First-principles data

With r²SCAN, we obtain for CuCoPtS4 (No. 74) a per-atom electron population of the occupied S(3p) states of 4.6 and a VBM-referenced center of mass of the occupied S 3p partial DOS of -4.14 eV.